Mn3RuN (P-4m2); DFT (PBEsol); shear modulus 118 GPa; E 297 GPa
IrPtSn2 (P-3m1); DFT (r2SCAN); shear modulus 56.3 GPa; E 151 GPa; lateral contraction ratio ν 0.34; density ρ 13.1 g cm⁻³; bulk modulus under hydrostatic loading 157 GPa; AU 1.5
Mn2NiGaN (P4/mmm); DFT (r2SCAN); shear modulus 64.0 GPa; E 167 GPa; lateral contraction ratio ν 0.31; density ρ 7.17 g cm⁻³; bulk modulus under hydrostatic loading 145 GPa; AU 0.48
SrMg2 Laves phase; DFT (r2SCAN); shear modulus 17.6 GPa; E 43.5 GPa; lateral contraction ratio ν 0.23; density ρ 2.40 g cm⁻³; bulk modulus under hydrostatic loading 27.2 GPa; AU 0.14
SrBi2ScO6 (R3); DFT (r2SCAN); shear modulus 30.6 GPa; E 84.0 GPa; lateral contraction ratio ν 0.37; density ρ 7.09 g cm⁻³; bulk modulus under hydrostatic loading 107 GPa; AU 0.81
CsCl-type GdAu; DFT (r2SCAN); shear modulus 31.5 GPa; E 84.6 GPa; lateral contraction ratio ν 0.34; density ρ 12.4 g cm⁻³; bulk modulus under hydrostatic loading 89.3 GPa; AU 0.02
MgIrSi (Pnma); DFT (r2SCAN); shear modulus 69 GPa; E 182 GPa
Nb2Mn3Al (P6_3/mmc); DFT (r2SCAN); shear modulus 104 GPa; E 239 GPa; lateral contraction ratio ν 0.15; density ρ 7.07 g cm⁻³; bulk modulus under hydrostatic loading 113 GPa; AU 0.01
CuInAl4S8 (R3m); DFT (r2SCAN); shear modulus 44.4 GPa; E 115 GPa; lateral contraction ratio ν 0.29; density ρ 3.48 g cm⁻³; bulk modulus under hydrostatic loading 91.8 GPa; AU 1.0
Hg5I2 (C2/m); r2SCAN+rVV10; shear modulus 9.9 GPa; E 25.9 GPa; lateral contraction ratio ν 0.31; density ρ 9.55 g cm⁻³; bulk modulus under hydrostatic loading 21.0 GPa; AU 1.0
rutile VO2 (P42/mnm); DFT (r2SCAN); shear modulus 121 GPa; E 312 GPa
Zr3S (P4_2/n); r2SCAN+rVV10; shear modulus 63 GPa; E 162 GPa
Tl2Fe(SO4)2·6H2O (P2_1/c); r2SCAN+U; shear modulus 8.7 GPa; E 23.6 GPa; lateral contraction ratio ν 0.36; density ρ 3.72 g cm⁻³; bulk modulus under hydrostatic loading 26.9 GPa; AU 0.87
Y2Pt4GaAl3 (P-4m2); DFT (r2SCAN); shear modulus 29.8 GPa; E 83.4 GPa; lateral contraction ratio ν 0.40; density ρ 10.1 g cm⁻³; bulk modulus under hydrostatic loading 142 GPa; AU 3.2
MnFeAlSi (Pmmm); DFT (r2SCAN); shear modulus 91.2 GPa; E 226 GPa; lateral contraction ratio ν 0.24; density ρ 5.58 g cm⁻³; bulk modulus under hydrostatic loading 145 GPa; AU 0.80
NaYS2 (R-3m); DFT (r2SCAN); shear modulus 33 GPa; E 82 GPa
Y4Ni4Al (C2/m); DFT (r2SCAN); shear modulus 20.3 GPa; E 56.6 GPa; lateral contraction ratio ν 0.39; density ρ 5.88 g cm⁻³; bulk modulus under hydrostatic loading 86.9 GPa; AU 1.4
C5H5CuN3O5 (Pnma); r2SCAN+rVV10; shear modulus 11.1 GPa; E 29.9 GPa; lateral contraction ratio ν 0.35; density ρ 2.22 g cm⁻³; bulk modulus under hydrostatic loading 32.1 GPa; AU 10
MgSc2ON2 (P2_1/m); DFT (r2SCAN); shear modulus 133 GPa; E 321 GPa
MgZrCo (Cmcm); DFT (r2SCAN); shear modulus 28.9 GPa; E 76.1 GPa; lateral contraction ratio ν 0.32; density ρ 5.20 g cm⁻³; bulk modulus under hydrostatic loading 68.4 GPa; AU 7.1
Bi2ZnSe4 (C2/m); r2SCAN+rVV10; shear modulus 15.1 GPa; E 39.9 GPa; lateral contraction ratio ν 0.32; density ρ 7.26 g cm⁻³; bulk modulus under hydrostatic loading 36.3 GPa; AU 2.0
YSc2AsTe3 (P2_1/m); r2SCAN+rVV10; shear modulus 30 GPa; E 74 GPa
HfTi2Pt4Sb4 (I-42m); DFT (r2SCAN); shear modulus 50.7 GPa; E 135 GPa; lateral contraction ratio ν 0.33; density ρ 10.6 g cm⁻³; bulk modulus under hydrostatic loading 131 GPa; AU 0.30
NiAl2O4 (Cm); r2SCAN+U; shear modulus 110 GPa; E 283 GPa; lateral contraction ratio ν 0.29; density ρ 4.49 g cm⁻³; bulk modulus under hydrostatic loading 221 GPa; AU 0.48 [experiment: NiAl2O4 (cubic, Fd-3m): density 4.45 g/cm³ (theoretical density)]